Lu6BaGe7O24 in P21/m by DFT (r2SCAN) -> E above hull 13 meV/atom, atomization energy per atom 6.02 eV/atom, ρ_calc 6.59 g/cm3
Sb3O4F in Cc by DFT (r2SCAN) -> E above hull 26 meV/atom, atomization energy per atom 4.05 eV/atom, ρ_calc 5.22 g/cm3, formation energy per atom including spin-orbit coupling -1.554 eV/atom
InAuNa2I6 in R3 by r²SCAN+rVV10 -> E above hull 55 meV/atom, atomization energy per atom 2.53 eV/atom, ρ_calc 5.17 g/cm3, formation energy per atom including spin-orbit coupling -0.769 eV/atom
Os2RbCs3O8 in P-3m1 by DFT (r2SCAN) -> E above hull 27 meV/atom, atomization energy per atom 4.50 eV/atom, ρ_calc 5.26 g/cm3, formation energy per atom including spin-orbit coupling -1.522 eV/atom
LaLiCsCl5 in C2/c by r²SCAN+rVV10 -> E above hull 89 meV/atom, atomization energy per atom 4.13 eV/atom, ρ_calc 2.85 g/cm3
C12H12O4 in P21 by r²SCAN+rVV10 -> E above hull 203 meV/atom, atomization energy per atom 5.01 eV/atom, ρ_calc 1.57 g/cm3
Ir3CrNa4S8 in R-3m by DFT (r2SCAN) -> E above hull 28 meV/atom, atomization energy per atom 4.24 eV/atom, ρ_calc 5.69 g/cm3, formation energy per atom including spin-orbit coupling -0.940 eV/atom, E_coh (SOC) 4.09 eV/atom
Sr5Bi2O2 in P4/mmm by r²SCAN+rVV10 -> E above hull 61 meV/atom, atomization energy per atom 4.25 eV/atom, ρ_calc 5.75 g/cm3, formation energy per atom including spin-orbit coupling -1.953 eV/atom
RhMnTiGe in F-43m by DFT (r2SCAN) -> E above hull 134 meV/atom, atomization energy per atom 4.84 eV/atom, ρ_calc 8.81 g/cm3
HfSr6O8 in Fm-3m by DFT (r2SCAN) -> E above hull 24 meV/atom, atomization energy per atom 5.83 eV/atom, ρ_calc 5.31 g/cm3, formation energy per atom including spin-orbit coupling -3.176 eV/atom
K4BrCl3 in Cmmm by r²SCAN+rVV10 -> E above hull 4 meV/atom, atomization energy per atom 3.35 eV/atom, ρ_calc 2.26 g/cm3
PaSr2Tl3Se6 in C2/m by r²SCAN+rVV10 -> E above hull 0.0 meV/atom, atomization energy per atom 4.29 eV/atom, ρ_calc 6.68 g/cm3, formation energy per atom including spin-orbit coupling -1.429 eV/atom
NpSrKBr6 in P-31c by r²SCAN+rVV10 -> E above hull 65 meV/atom, atomization energy per atom 3.92 eV/atom, ρ_calc 4.09 g/cm3, formation energy per atom including spin-orbit coupling -2.037 eV/atom
KLa(CO3)2 in C2/c by DFT (r2SCAN) -> E above hull 0.0 meV/atom, atomization energy per atom 6.02 eV/atom, ρ_calc 3.44 g/cm3
Rb2Zn3(P2O7)2 in P21 by DFT (r2SCAN) -> E above hull 0.0 meV/atom, atomization energy per atom 4.87 eV/atom, ρ_calc 3.44 g/cm3
CeBr2F in R3m by r²SCAN+rVV10 -> E above hull 0.0 meV/atom, atomization energy per atom 5.00 eV/atom, ρ_calc 5.05 g/cm3
Ca2CuIrO6 in P-1 by r²SCAN+U -> E above hull 0.0 meV/atom, ρ_calc 6.21 g/cm3, formation energy per atom including spin-orbit coupling -1.922 eV/atom
C16H12ClFN2 in P-1 by r²SCAN+rVV10 -> E above hull 269 meV/atom, atomization energy per atom 5.18 eV/atom, ρ_calc 1.48 g/cm3
SnCs4GeS6 in Cm by r²SCAN+rVV10 -> E above hull 2 meV/atom, atomization energy per atom 3.58 eV/atom, ρ_calc 3.67 g/cm3, formation energy per atom including spin-orbit coupling -1.159 eV/atom
C18H18ClFeN in P-1 by r²SCAN+rVV10 -> E above hull 211 meV/atom, atomization energy per atom 4.93 eV/atom, ρ_calc 1.62 g/cm3
Fe2TlS2 in Cmcm by DFT (r2SCAN) -> E above hull 19 meV/atom, atomization energy per atom 3.94 eV/atom, ρ_calc 6.43 g/cm3, formation energy per atom including spin-orbit coupling -0.442 eV/atom
MgBiRbTe3 in P21/m by r²SCAN+rVV10 -> E above hull 7 meV/atom, atomization energy per atom 2.94 eV/atom, ρ_calc 5.12 g/cm3, formation energy per atom including spin-orbit coupling -0.778 eV/atom
ScGeMoO6 in P42nm by r²SCAN+U -> E above hull 51 meV/atom, ρ_calc 5.31 g/cm3
PdLa2N2 in I4/mmm by DFT (r2SCAN) -> E above hull 0.0 meV/atom, atomization energy per atom 5.66 eV/atom, ρ_calc 7.65 g/cm3
CsMo2O13P3 in P2/c by r²SCAN+U -> E above hull 0.0 meV/atom, ρ_calc 3.61 g/cm3
Tl2Na2B10O17 in C2/c by DFT (r2SCAN) -> E above hull 0.0 meV/atom, atomization energy per atom 6.18 eV/atom, ρ_calc 3.73 g/cm3, formation energy per atom including spin-orbit coupling -2.413 eV/atom
SnRbH in P21/m by r²SCAN+rVV10 -> E above hull 0.0 meV/atom, atomization energy per atom 2.49 eV/atom, ρ_calc 3.82 g/cm3, formation energy per atom including spin-orbit coupling -0.278 eV/atom
Zn2(AsO4)(OH) in P-1 by DFT (r2SCAN) -> E above hull 0.0 meV/atom, atomization energy per atom 3.97 eV/atom, ρ_calc 4.59 g/cm3 [experiment: density 4.67 g/cm³ (paradamite, X-ray density from cell)]
HPOCl3AsF6 in Pnma by r²SCAN+rVV10 -> E above hull 80 meV/atom, atomization energy per atom 3.47 eV/atom, ρ_calc 2.68 g/cm3
CoAc3O6 in Cmc21 by r²SCAN+U -> E above hull 22 meV/atom, ρ_calc 7.97 g/cm3, formation energy per atom including spin-orbit coupling -3.094 eV/atom
ZrAc3Rb3O8 in R-3m by DFT (r2SCAN) -> E above hull 64 meV/atom, atomization energy per atom 5.68 eV/atom, ρ_calc 6.07 g/cm3, formation energy per atom including spin-orbit coupling -2.934 eV/atom
MnRbBr4 in C2/c by r²SCAN+U+rVV10 -> E above hull 75 meV/atom, ρ_calc 4.28 g/cm3